{"compound": "BiTaW2O10", "space_group": "Amm2", "method": "r²SCAN", "E_nonpolar − E_polar [meV per atom]": 63.7}